Sc2Ag3Ge3 (space group Amm2) was studied in PET-MAD, harmonic, on a structure that the potential relaxed and DFT didn't, where its ratio of the lowest phonon gap's upper edge to its lower (1 if there is no gap) by a learned potential equals 1, its zero-point energy by a learned potential equals 25.9 meV per atom and its vibrational entropy at 298 K by a learned potential equals 302.4 J/(mol K). Within r2SCAN, HgP2 (space group No. 33) is found to have an isochoric heat capacity (50 K) of 23.7 J/(mol K), an isochoric heat capacity (100 K) of 38.7 J/(mol K), an isochoric heat capacity (200 K) of 58.2 J/(mol K), an isochoric heat capacity (298 K) of 66.0 J/(mol K), an isochoric heat capacity (600 K) of 72.3 J/(mol K) and an isochoric heat capacity (1000 K) of 73.8 J/(mol K). Within r2SCAN, In8Ag3Y3 (space group No. 71) is found to have an energy above hull of 52 meV/atom, a cohesive energy of 3.25 eV/atom, a states at Fermi level of 0.35 per eV per atom, an unenhanced Sommerfeld coefficient of 11.6 mJ/(mol K²) and a density of 7.63 g/cm³. Within r2SCAN, Sc3SiS2 (space group No. 71) is found to have an energy above hull of 10 meV/atom, a cohesive energy of 5.48 eV/atom, a states at Fermi level of 0.29 per eV per atom, an unenhanced Sommerfeld coefficient of 4.02 mJ/(mol K²) and a density of 3.36 g/cm³. Within r2SCAN, PdMg2Y (space group No. 63) is found to have an energy above hull of 0.0 meV/atom, a cohesive energy of 3.44 eV/atom, a states at Fermi level of 0.53 per eV per atom, an unenhanced Sommerfeld coefficient of 5.00 mJ/(mol K²) and a density of 4.61 g/cm³. Within r2SCAN, Ga5AgMg6 (space group No. 65) is found to have an energy above hull of 49 meV/atom, a cohesive energy of 2.41 eV/atom, a states at Fermi level of 0.31 per eV per atom, an unenhanced Sommerfeld coefficient of 8.8 mJ/(mol K²) and a density of 4.54 g/cm³. Co2Ge(100) (space group No. 62) (4.9 Å film) was studied in PBEsol+DMFT, where its electronic heat capacity coefficient γ equals 63.21 mJ/(mol K²). Fe3Ti2Si (space group P-3m1) was studied in PBEsol, where its mean linear thermal expansion coefficient at 300 K equals 6.912 10⁻⁶/K, its mean Grüneisen parameter at 300 K equals 1.585 and its heat capacity at constant pressure at 300 K equals 130.44 J/(mol K). non-crystalline Si25B10.2Ca2.7O50.3N11.8 was studied in r²SCAN+rVV10 (remark: a learned potential made the glass), where its vibrational entropy at 300 K equals 1.55 k_B per atom and its zero-point energy equals 111 meV/atom. Within PBEsol+DMFT, ZnNi2Au (space group No. 119) is found to have an electronic heat capacity coefficient γ of 14.248 mJ/(mol K²). SnRuSc (space group No. 139) was studied in r2SCAN, where its energy above hull equals 0.0 meV/atom, its cohesive energy equals 5.19 eV/atom, its states at Fermi level equals 0.27 per eV per atom, its unenhanced Sommerfeld coefficient equals 1.89 mJ/(mol K²), its density equals 7.20 g/cm³ and its formation energy with spin-orbit coupling equals -0.657 eV/atom. CaAl2SiN4 (space group Pmn21) was studied in r2SCAN, where its vibrational entropy (50 K) equals 2.4 J/(mol K), its vibrational entropy (100 K) equals 13.6 J/(mol K), its vibrational entropy (200 K) equals 52.8 J/(mol K), its vibrational entropy (298 K) equals 95.2 J/(mol K), its vibrational entropy (600 K) equals 202.4 J/(mol K) and its vibrational entropy (1000 K) equals 296.0 J/(mol K). InPtCa4 (space group No. 15) was studied in r2SCAN, where its energy above hull equals 57 meV/atom, its cohesive energy equals 3.34 eV/atom, its states at Fermi level equals 0.62 per eV per atom, its unenhanced Sommerfeld coefficient equals 8.82 mJ/(mol K²), its density equals 4.34 g/cm³ and its formation energy with spin-orbit coupling equals -0.595 eV/atom. NiMnP (space group No. 189) was studied in r2SCAN, where its energy above hull equals 0.0 meV/atom, its cohesive energy equals 4.39 eV/atom, its states at Fermi level equals 0.26 per eV per atom, its unenhanced Sommerfeld coefficient equals 1.86 mJ/(mol K²) and its density equals 6.79 g/cm³. ordered Sr0.5Ca0.5Au2Sn (space group No. 166) was studied in r2SCAN, where its energy above hull equals 84 meV/atom, its cohesive energy equals 3.58 eV/atom, its states at Fermi level equals 0.35 per eV per atom, its unenhanced Sommerfeld coefficient equals 3.32 mJ/(mol K²), its density equals 10.37 g/cm³ and its formation energy with spin-orbit coupling equals -0.558 eV/atom. ordered K0.5Na0.5MgSi2O5F (space group No. 12) was studied in r2SCAN, where its isochoric heat capacity (50 K) equals 20 J/(mol K), its isochoric heat capacity (100 K) equals 60 J/(mol K), its isochoric heat capacity (200 K) equals 127 J/(mol K), its isochoric heat capacity (298 K) equals 167 J/(mol K), its isochoric heat capacity (600 K) equals 219 J/(mol K) and its isochoric heat capacity (1000 K) equals 237 J/(mol K). Within r2SCAN, In2Pd2Zr (space group No. 59) is found to have an energy above hull of 43 meV/atom, a cohesive energy of 4.35 eV/atom, a states at Fermi level of 0.41 per eV per atom, an unenhanced Sommerfeld coefficient of 4.80 mJ/(mol K²) and a density of 8.76 g/cm³. Within r2SCAN, InNb4Ti (space group No. 65) is found to have an energy above hull of 1 meV/atom, a cohesive energy of 5.56 eV/atom, a states at Fermi level of 0.74 per eV per atom, an unenhanced Sommerfeld coefficient of 10.50 mJ/(mol K²) and a density of 8.11 g/cm³. Within r2SCAN, amorphous Co66Ta17B11Ga6 (remark: a learned potential made the glass) is found to have a vibrational entropy at 300 K of 3.51 k_B per atom and a zero-point energy of 40.6 meV/atom. NbTi (space group No. 11) was studied in r2SCAN, where its energy above hull equals 39 meV/atom, its cohesive energy equals 5.52 eV/atom, its states at Fermi level equals 1.19 per eV per atom, its unenhanced Sommerfeld coefficient equals 5.62 mJ/(mol K²) and its density equals 6.63 g/cm³. In experiments on Ti0.5Nb0.5 (alloy, Im-3m), the Sommerfeld coefficient is 10.66 mJ/(mol K²) (low-temperature specific heat). Within r2SCAN, SrAg2PbF8 (space group Pmmm) is found to have an energy above hull of 65 meV/atom, a cohesive energy of 3.76 eV/atom, a states at Fermi level of 0.12 per eV per atom, an unenhanced Sommerfeld coefficient of 3.4 mJ/(mol K²), a density of 6.16 g/cm³ and a formation energy with spin-orbit coupling of -2.289 eV/atom. Within r²SCAN+rVV10, HgCuAgGeSe4 (space group No. 82) is found to have a vibrational entropy (50 K) of 72.0 J/(mol K), a vibrational entropy (100 K) of 152.8 J/(mol K), a vibrational entropy (200 K) of 267.2 J/(mol K), a vibrational entropy (298 K) of 341.6 J/(mol K), a vibrational entropy (600 K) of 478.4 J/(mol K) and a vibrational entropy (1000 K) of 579.2 J/(mol K). Within r²SCAN+rVV10, non-crystalline Sn31.8O66.9Sb1.3 (remark: a learned potential made the glass) is found to have a vibrational entropy at 300 K of 2.33 k_B per atom and a zero-point energy of 69.2 meV/atom. VNb2TaN4 (space group No. 187) was studied in PBEsol+DMFT, where its electronic heat capacity coefficient γ equals 1.008 mJ/(mol K²).